Task: estimate the r²SCAN result for Ba2In2O5 (I-42m).
Answer: 5p-projected electron count per Ba site in the occupied bands 5.8, barycentre of the filled part of the Ba 5p band referenced to the valence band edge E_v -10.65 eV, 5s-projected electron count per In site in the occupied bands 0.6, barycentre of the filled part of the In 5s band referenced to the valence band edge E_v -4.56 eV, 5p-projected electron count per In site in the occupied bands 0.8 and barycentre of the filled part of the In 5p band referenced to the valence band edge E_v -2.47 eV

Q: What does r²SCAN+U give for BeO6Si2V (C2/c)?
A: The hull distance is 40 meV per atom and the mass density is 3.36 g/cm3.

Q: What does r²SCAN give for a (001)-oriented Co2InTi surface (P4/mmm)?
A: The surface formation energy is 1.79 J/m².

Q: What does BLYP give for Cu2MgMo (P4/mmm)?
A: The mean density of states in a window of roughly ±0.2 eV centred on E_F is 0.493 states/eV per atom and the average Fermi velocity is 5.221 10⁵ m/s.

Task: estimate the r²SCAN+rVV10 shifted to the HSE06 gap result for KS2SeSiTl (C2/m).
Answer: refractive index n at 21° from [100] (λ = 589 nm) 2.37, RI at 589 nm (along b) 2.47 and refractive index at 589 nm at 55° to the c axis 2.52

Q: What does r²SCAN give for a (211)-oriented La6Ni6P17 surface (I-43m) (outermost layer La, subsurface 2 La)?
A: The work function φ is 3.08 eV.

Q: What does HSE06 give for a missing oxygen atom in Ga2O7Si2 (P21/c) (on the 4e position, fractional coordinates 0.3, 0.51, 0.15) (remark: further charges may be stable)?
A: The (+2/0) level relative to the valence band maximum is 3.34 eV and the (+2/0) level's depth below the conduction band minimum is 2.49 eV.

Task: estimate the r²SCAN result for AgAuBaF6 (C2).
Answer: elastic modulus c11 89.7 GPa, elastic modulus c12 11.0 GPa, elastic modulus c13 41.8 GPa, elastic modulus c22 50.4 GPa, elastic modulus c23 14.0 GPa and elastic modulus c33 103 GPa

Task: estimate the HSE06 result for SrCuAgSnSSe3 (P1).
Answer: calculated direct band gap 1.423 eV

Q: What does r²SCAN give for Zr2CoSi (Amm2)?
A: The ρλ product along the least favorable axis is 31.9 ×10⁻¹⁶ Ω m².

Q: What does r²SCAN give for CoLa2Sr (R3m)?
A: The net magnetic moment μ is 0.09 μB/atom.

Task: estimate the r²SCAN result for CdHg3Te8Zn4 (P3m1).
Answer: E_f -0.40 eV per atom

Task: estimate the r²SCAN+U result for F6LiW (P-1).
Answer: N_V (300 K) 5.6e+20 cm^-3

Q: What does r²SCAN give for AgGe3Te4 (Pm)?
A: The calculated E_g is 0.00 eV.

Task: estimate the r²SCAN + spin-orbit coupling result for C14H10AgN5O3S2 (P2/c).
Answer: E_g (r2SCAN+SOC) 2.24 eV

Q: What does r²SCAN shifted to the HSE06 gap give for Cs2F7RbSn2 (C2/m)?
A: The refractive index n at 3° from [100] (λ = 589 nm) is 1.62, the RI at 589 nm (along b) is 1.67 and the refractive index (589 nm, nearly ⊥ ab plane) is 1.67.

Task: estimate the HSE06 result for Mg2ScSn (P4/mmm) (-1.2% isotropic strain within the (001) plane).
Answer: lowest zone-centre optic mode frequency (negative when imaginary) 143.9 1/cm

Task: estimate the r²SCAN result for Zn2InPN4 (Pmn21) (remark: signs depend on the cell's orientation).
Answer: electronic term of the EO tensor element r33 -1.04 pm/V, electronic term of the EO tensor element r51 0.58 pm/V, electronic term of the EO tensor element r23 0.18 pm/V, electronic term of the EO tensor element r13 0.58 pm/V and electronic term of the EO tensor element r42 0.17 pm/V

Task: estimate the r²SCAN result for a (100)-oriented InNi5P surface (P4/mmm) (outermost layer Ni3P, subsurface Ni2In).
Answer: work function φ 4.87 eV

Task: estimate the PBEsol result for HgSSe4Zn4 (R3m).
Answer: lowest zone-centre optic mode frequency (negative when imaginary) 22.04 1/cm and lattice thermal conductivity κ_L along c at 300 K 0.436 W/m·K

Task: estimate the r²SCAN result for BeF4LiNa (Pnma).
Answer: effective mass of electrons 0.70 m₀

Task: estimate the r²SCAN result for HfN on c-BN(001).
Answer: interfacial energy 2.78 J/m²

Q: What does r²SCAN give for AmAu3Pd2 (P6/mmm)?
A: The average atomic basin volume of americium from Bader analysis is 22.4 Å^3, the average atomic basin volume of palladium from Bader analysis is 17.5 Å^3 and the average atomic basin volume of gold from Bader analysis is 20.4 Å^3.

Q: What does r²SCAN+rVV10 with HSE06 band edges give for a missing bromine atom in C8H12Br2O4 (P21/c)?
A: The (+1/0) level relative to the valence band maximum is 1.81 eV, the (+1/0) level's depth below the conduction band minimum is 3.88 eV, the (0/−1) level relative to the valence band maximum is 4.39 eV and the (0/−1) level's depth below the conduction band minimum is 1.29 eV.

Task: estimate the r²SCAN+rVV10 result for CdMgSe4Zn2 (I-42m).
Answer: principal component of the electric field gradient at the zinc site 0.97 ×10²¹ V/m², EFG asymmetry parameter η at the Zn site 0.00, magnitude of C_Q(Zn) 2.85 MHz, position of the highest-frequency peak in the zinc NQR spectrum 0.855 MHz, principal component of the electric field gradient at the selenium site -8.99 ×10²¹ V/m² and EFG asymmetry parameter η at the Se site 0.31

Q: What does r²SCAN give for LiO6Sc2Ta (R3) (+1.5% isotropic strain within the (0001) plane) (remark: without LO-TO splitting)?
A: The highest phonon wavenumber at q = 0 (without LO–TO splitting) is 736 1/cm.

Q: What does r²SCAN give for CaInPd4Zn2 (R-3m)?
A: The ε_1 at 633 nm is -6.2 and the absorptive part ε_2 of the complex permittivity for 633 nm light is 8.4.

Task: estimate the r²SCAN result for Cu2MgPd8 (C2/m).
Answer: reflectivity (450 nm) 58 %, reflectivity (550 nm) 63 %, reflectivity (633 nm) 66 % and reflectivity (650 nm) 67 %

Q: What does r²SCAN give for CuFrS3Zr (Cmcm)?
A: The E_f is -1.47 eV per atom.

Q: What does r²SCAN shifted to the HSE06 gap give for O7P2PbRb2 (C2/c)?
A: The optical absorption edge at 1 μm⁻¹ (direct transitions only) is 5.90 eV, the calculated blueshift of the absorption onset from the bandgap is 0.14 eV, the optical absorption edge at 10 μm⁻¹ (direct transitions only) is 6.14 eV, the direct-transition absorption coefficient α(589 nm) is 0.00 per μm and the theoretical maximum power conversion efficiency of a 0.5 μm thick solar cell from direct absorption is 0.0 %.

Q: What does r²SCAN give for Fe5Co3 (Im-3m)?
A: The plasma energy is 6.13 eV, the rms electron group velocity at E_F is 8.61 ×10⁵ m/s, the ρλ is 13.6 ×10⁻¹⁶ Ω m² and the spin polarization of the current is 95 %.

Q: What does PBEsol give for BiCd2Rb2Sb (P4mm) (at the lattice parameters of Rb2Cd2AsBi)?
A: The mean density of states in a window of roughly ±0.2 eV centred on E_F is 0.080 states/eV per atom, the Hill-averaged shear modulus G_H is 11.57 GPa, the isotropic Young's modulus in the Voigt–Reuss–Hill (VRH) scheme is 30.83 GPa, the c11 is 56.43 GPa, the c12 is 17.62 GPa and the c13 is 20.99 GPa.